DFT results

rVV10 run on Cu2Br3Cl (space group Pm) (remark: another spin order may be lower) finished: net magnetic moment = 0.72 μB/formula unit
r²SCAN+rVV10 run on MgAuIn (space group F-43m) finished: total spin moment = 0.00 μB/formula unit
r2SCAN run on rhombohedral vanadium aluminum boride (V2AlB6) (space group R3m, #160) finished: magnetic moment = 0.00 μB/formula unit
HSE06 run on Ruddlesden-Popper Sr3Cr2O7 finished: total magnetic moment per formula unit = 0.00 μB